DFT results

Calculations on Mn5O9F [P1] with r²SCAN+U+rVV10 yield a mean Bader basin volume (Mn) of 7.1 Å³, a mean Bader basin volume (O) of 12.5 Å³ and a mean Bader basin volume (F) of 11.9 Å³.

Calculations on Ca2PdAl3 [R-3m] with r2SCAN yield a mean Bader basin volume (Ca) of 14.0 Å³, a mean Bader basin volume (Pd) of 29.1 Å³ and a mean Bader basin volume (Al) of 21.1 Å³.

Calculations on Ge2In3PdSr3 [P-62m] with r2SCAN yield a mean Bader basin volume (Sr) of 19.5 Å³, a mean Bader basin volume (Pd) of 26.4 Å³, a mean Bader basin volume (In) of 26.7 Å³ and a mean Bader basin volume (Ge) of 32.6 Å³.

Calculations on CuLa2RhZn4 [Amm2] with r2SCAN yield a mean Bader basin volume (La) of 22.3 Å³, a mean Bader basin volume (Rh) of 21.3 Å³, a mean Bader basin volume (Cu) of 16.6 Å³ and a mean Bader basin volume (Zn) of 18.0 Å³.

Calculations on Ba2LaMg9 [R-3m] with r2SCAN yield a mean Bader basin volume (Ba) of 33.0 Å³, a mean Bader basin volume (La) of 32.9 Å³ and a mean Bader basin volume (Mg) of 29.1 Å³.

With r2SCAN, we obtain for Ba4NbO12Rh3 [R-3m] a mean Bader basin volume (Ba) of 21.7 Å³, a mean Bader basin volume (Rh) of 10.6 Å³, a mean Bader basin volume (Nb) of 8.9 Å³ and a mean Bader basin volume (O) of 12.1 Å³.

Calculations on CuPtSb2Sr [P4/nmm] with r2SCAN yield a mean Bader basin volume (Sr) of 19.4 Å³, a mean Bader basin volume (Pt) of 26.3 Å³, a mean Bader basin volume (Cu) of 17.2 Å³ and a mean Bader basin volume (Sb) of 26.2 Å³.

Calculations on NbSe3Ta [P21/m] with r2SCAN yield a mean Bader basin volume (Ta) of 14.2 Å³, a mean Bader basin volume (Nb) of 14.8 Å³ and a mean Bader basin volume (Se) of 24.6 Å³.

With r2SCAN, we obtain for Mg3Pd3Sc [R3m] a mean Bader basin volume (Sc) of 12.3 Å³, a mean Bader basin volume (Mg) of 6.7 Å³ and a mean Bader basin volume (Pd) of 31.5 Å³.

Calculations on CeMgGa [P-62m] with r2SCAN yield a mean Bader basin volume (Ce) of 25.0 Å³, a mean Bader basin volume (Mg) of 9.3 Å³ and a mean Bader basin volume (Ga) of 39.9 Å³.

Calculations on Mg3Sc2UN6 [C2/m] with r2SCAN yield a mean Bader basin volume (Mg) of 5.0 Å³, a mean Bader basin volume (Sc) of 8.6 Å³, a mean Bader basin volume (U) of 14.3 Å³ and a mean Bader basin volume (N) of 15.3 Å³.

With r2SCAN, we obtain for Ir2La3Mg3Pt [P-62m] a mean Bader basin volume (La) of 22.6 Å³, a mean Bader basin volume (Mg) of 7.6 Å³, a mean Bader basin volume (Ir) of 35.5 Å³ and a mean Bader basin volume (Pt) of 42.9 Å³.

With r2SCAN, we obtain for Co2Ir3Rh2 [C2/m] a mean Bader basin volume (Co) of 9.8 Å³, a mean Bader basin volume (Rh) of 13.5 Å³ and a mean Bader basin volume (Ir) of 15.3 Å³.

Calculations on BePTa2 [P21/m] with r2SCAN yield a mean Bader basin volume (Ta) of 14.9 Å³, a mean Bader basin volume (Be) of 5.1 Å³ and a mean Bader basin volume (P) of 18.5 Å³.

Calculations on Ga3Ge6Ni13 [P3121] with r2SCAN yield a mean Bader basin volume (Ni) of 11.1 Å³, a mean Bader basin volume (Ga) of 12.4 Å³ and a mean Bader basin volume (Ge) of 13.7 Å³.

With r²SCAN+rVV10, we obtain for C17H17BrO4 [P-1] a mean Bader basin volume (C) of 9.7 Å³, a mean Bader basin volume (H) of 6.6 Å³, a mean Bader basin volume (O) of 15.4 Å³ and a mean Bader basin volume (Br) of 36.4 Å³.

Calculations on Sn2Te4Y [Cmcm] with r²SCAN+rVV10 yield a mean Bader basin volume (Y) of 17.6 Å³, a mean Bader basin volume (Sn) of 23.6 Å³ and a mean Bader basin volume (Te) of 39.7 Å³.

Calculations on InRu2Ti [P4/mmm] with r2SCAN yield a mean Bader basin volume (Ru) of 18.7 Å³, a mean Bader basin volume (Ti) of 9.1 Å³ and a mean Bader basin volume (In) of 15.3 Å³.

With r2SCAN, we obtain for CaAu8Al4 [I4/mmm] a mean Bader basin volume (Ca) of 12.8 Å³, a mean Bader basin volume (Au) of 23.8 Å³ and a mean Bader basin volume (Al) of 6.8 Å³.

With r2SCAN, we obtain for Au2CuPt [P4mm] a mean Bader basin volume (Pt) of 17.0 Å³, a mean Bader basin volume (Cu) of 10.3 Å³ and a mean Bader basin volume (Au) of 17.2 Å³.

Calculations on Y3NiGa10 [Pmmm] with r2SCAN yield a mean Bader basin volume (Y) of 16.9 Å³, a mean Bader basin volume (Ni) of 14.3 Å³ and a mean Bader basin volume (Ga) of 19.7 Å³.

Calculations on CuO6Se2Zn [P21/c] with r²SCAN+U yield a mean Bader basin volume (Cu) of 9.6 Å³, a mean Bader basin volume (Zn) of 9.5 Å³, a mean Bader basin volume (Se) of 12.3 Å³ and a mean Bader basin volume (O) of 12.1 Å³.

With r²SCAN+U, we obtain for Ag3LiMn2O6 [C2/m] a mean Bader basin volume (Li) of 2.8 Å³, a mean Bader basin volume (Ag) of 17.0 Å³, a mean Bader basin volume (Mn) of 6.7 Å³ and a mean Bader basin volume (O) of 11.5 Å³.

With r²SCAN+rVV10, we obtain for C2H12N6O6S2Zn [Fdd2] a mean Bader basin volume (Zn) of 11.3 Å³, a mean Bader basin volume (C) of 4.5 Å³, a mean Bader basin volume (O) of 16.1 Å³, a mean Bader basin volume (N) of 17.5 Å³, a mean Bader basin volume (H) of 2.8 Å³ and a mean Bader basin volume (S) of 13.4 Å³.